Simulation summary

Within LDA, periclase (MgO) is found to have a unit cell volume (8 atoms) of 73.80 Å³.